At the SevenNet-l3i5+D3(BJ) (machine-learned potential) level, selenium trioxide (SeO$_{3}$) (space group #114) shows a volume of the conventional unit cell (Z = 8) of 493.8 Å³ and a volume per atom of 15.43 Å³.

According to r2SCAN+rVV10, Na$_{3}$La$_{2}$AcSe$_{6}$ (space group #12) has a volume of the conventional unit cell (24 atoms) of 688.6 Å³.

At the PET-OMat-S (machine-learned potential) level, TiCo$_{2}$CuAl$_{2}$ (space group #38) shows a volume of the conventional unit cell (Z = 2) of 152.1 Å³ and a volume per atom of 12.67 Å³.

According to GFN1-xTB (tight binding), wurtzite indium(III) arsenide (space group #186) has a volume of the conventional unit cell of 112.4 Å³ and a number of formula units Z of 2.

At the DFT (PBE) level, Mg2SSe (space group P3m1) shows a volume of the conventional unit cell of 99.61 Å³ and a number of formula units Z of 1.

According to PET-OMat-S (machine-learned potential), Zn3TeN4 (space group I-42m) has a volume of the conventional unit cell of 207.6 Å³ and a number of formula units Z of 2.

According to MACE-MPA-0 (machine-learned potential), Ti$_{4}$Fe (space group #87) has a volume of the conventional unit cell (10 atoms) of 152.8 Å³ and a volume per atom of 15.28 Å³.

According to r2SCAN meta-GGA, Rb2LiAsO4 (space group Cmc21) has a volume of the conventional unit cell of 535.4 Å³, a number of formula units Z of 4 and a volume per atom of 16.73 Å³.

At the PET-OMAD-S (machine-learned potential) level, Hg2Zn3S4Se (space group R3m) shows a volume of the conventional unit cell (hexagonal axes) of 664.2 Å³, a number of atoms in the cell of 30 and a volume per atom of 22.14 Å³.

According to r2SCAN+rVV10, Ca$_{5}$Au$_{2}$Te$_{2}$ (space group #166) has a volume of the conventional unit cell (hexagonal axes) of 850.0 Å³, a number of formula units Z of 3 and a volume per atom of 31.48 Å³.

At the DFT (PBEsol) level, Cu3PtZn (space group C2/c) shows a volume of the conventional unit cell of 250.6 Å³ and a number of atoms in the cell of 20.

According to PET-OMat-S (machine-learned potential), Sr$_{2}$LaTaAs$_{4}$ (space group #12) has a volume of the conventional unit cell (16 atoms) of 427.5 Å³.

At the MS0 level, Y$_{2}$ZnSb$_{4}$ (space group #115) shows a volume of the conventional unit cell (7 atoms) of 181.0 Å³ and a volume per atom of 25.86 Å³.

At the r2SCAN meta-GGA level, La2Si2O7 (space group C2/m) shows a volume of the conventional unit cell (22 atoms) of 322.9 Å³.

At the DFT (PBEsol) level, Ga$_{5}$C$_{3}$N (space group #186) shows a volume of the conventional unit cell (18 atoms) of 218.1 Å³.

At the PET-OMat-S (machine-learned potential) level, PdCo$_{6}$ (space group #12) shows a volume of the conventional unit cell of 162.2 Å³ and a number of atoms in the cell of 14.